Calculated properties

| crystal | symmetry | functional | calculated onset above band gap [eV] | onset of direct absorption at 10 per μm [eV] | direct absorption at 589 nm [per μm] | efficiency of an ideal solar cell 0.5 μm thick by direct absorption [%] |
|---|---|---|---|---|---|---|
| Ag5Cl8Cr | Cmmm | r²SCAN+U shifted to the HSE06 gap | 0.47 | 4.48 | 0.00 | 5.6 |
| ORb5Tl3 | Cmcm | r²SCAN shifted to the HSE06 gap | 0.46 | 1.01 | 59 | 5.7 |